r2SCAN+rVV10 predicts that AgO3TeTl in Iba2, No. 45 has a hole density of states mass of 13 m_e, an effective density of valence states at 300 K of 1.1e+21 per cm³ and a distance to the next valence band of 0.00 eV.
r2SCAN+rVV10 predicts that GeHTe in P-1 has a hole density of states mass of 1.8 m_e, an effective density of valence states at 300 K of 5.9e+19 per cm³ and a distance to the next valence band of 1.44 eV.
r2SCAN+U+rVV10 predicts that Br6CuNi2 in P-1, No. 2 has a hole density of states mass of 2.3 m_e, an effective density of valence states at 300 K of 8.9e+19 per cm³ and a distance to the next valence band of its spin of 0.05 eV.
r2SCAN+rVV10 gives F8Ge2Hf in C2/m, No. 12 a hole density of states mass of 5.2 m_e, an effective density of valence states at 300 K of 3e+20 per cm³ and a distance to the next valence band of 0.28 eV.
r2SCAN+rVV10 gives H4NaO8PS in P21, No. 4 a hole density of states mass of 17 m_e, an effective density of valence states at 300 K of 1.7e+21 per cm³ and a distance to the next valence band of 0.00 eV.
r2SCAN+rVV10 gives KC6O3NH2Cl2 in P-1, No. 2 a hole density of states mass of 4.0 m_e, an effective density of valence states at 300 K of 2e+20 per cm³ and a distance to the next valence band of 0.00 eV.
r2SCAN+rVV10 predicts that tritin octafluoride (Sn3F8) in P21/c, No. 14 has a hole density of states mass of 5.3 m_e, an effective density of valence states at 300 K of 3e+20 per cm³ and a distance to the next valence band of 0.00 eV.
r2SCAN+rVV10 predicts that vanadium trifluoride oxide (VOF3) in Cm, No. 8 has a hole density of states mass of 21 m_e, an effective density of valence states at 300 K of 2.4e+21 per cm³ and a distance to the next valence band of 0.13 eV.
r2SCAN+rVV10 gives BrCl2Yb in C2/m, No. 12 a hole density of states mass of 2.5 m_e, an effective density of valence states at 300 K of 9.8e+19 per cm³ and a distance to the next valence band of its spin of 0.02 eV.
r2SCAN+rVV10 gives C8H24Cl4N2Pb in Cmc21, No. 36 a hole density of states mass of 1.2 m_e, an effective density of valence states at 300 K of 3.4e+19 per cm³ and a distance to the next valence band of 0.90 eV.
r2SCAN+rVV10 predicts that Ca(N3)2·2H2O in P21/c has a hole density of states mass of 6.8 m_e, an effective density of valence states at 300 K of 4.4e+20 per cm³ and a distance to the next valence band of 0.00 eV.
r2SCAN+rVV10 predicts that chalcostibite copper antimony disulphide has a hole density of states mass of 3.1 m_e, an effective density of valence states at 300 K of 1.4e+20 per cm³ and a distance to the next valence band of 0.00 eV.
r2SCAN+rVV10 predicts that CrSe4U in P2/m, No. 10 has a hole density of states mass of 1.6 m_e, an effective density of valence states at 300 K of 5e+19 per cm³ and a distance to the next valence band of its spin of 0.15 eV.
r2SCAN+rVV10 gives N2TeSe2 in C2/m a hole density of states mass of 5.7 m_e, an effective density of valence states at 300 K of 3.4e+20 per cm³ and a distance to the next valence band of 0.88 eV.
r2SCAN+rVV10 gives C8H18Cd2Cl4N2O6 in P21/c, No. 14 a hole density of states mass of 7.2 m_e, an effective density of valence states at 300 K of 4.8e+20 per cm³ and a distance to the next valence band of 0.00 eV.